- Ru5Ge [P2/m], uniaxial strain ε = -1% along [010]: PBEsol+DMFT Sommerfeld coefficient 18.432 mJ/(mol K²)
- RhNi7 [Fm-3m]: PBEsol+DMFT Sommerfeld coefficient 123.52 mJ/(mol K²)
- kotulskite (PdTe) [P63/mmc], (10-10) surface, 3.6 Å film: PBEsol+DMFT Sommerfeld coefficient 3.506 mJ/(mol K²)
- MoRu2Co(11-20) [P-6m2], 5.4 Å thick layer: PBEsol+DMFT Sommerfeld coefficient 50.56 mJ/(mol K²)
- AuAgCo6In4 [P3m1]: PBEsol+DMFT Sommerfeld coefficient 44.32 mJ/(mol K²)
- Cu2Pd5 [C2/m]: PBEsol+DMFT Sommerfeld coefficient 20.531 mJ/(mol K²)
- CrC [Fm-3m]: PBEsol+DMFT Sommerfeld coefficient 9.814 mJ/(mol K²)
- Ti2Ru3Al [P4/mmm], (101) surface, 8.6 Å film: PBEsol+DMFT Sommerfeld coefficient 6.714 mJ/(mol K²)
- AuAgNi2In [R3m]: PBEsol+DMFT Sommerfeld coefficient 18.805 mJ/(mol K²)
- TaNb2Ge2 [P4/mbm]: PBEsol+DMFT Sommerfeld coefficient 7.275 mJ/(mol K²)
- CuCN2 [Cmcm], on the lattice of NiCN2: PBEsol+DMFT Sommerfeld coefficient 5.368 mJ/(mol K²)
- NiCoO2 [R-3m]: PBEsol+DMFT Sommerfeld coefficient 11.952 mJ/(mol K²)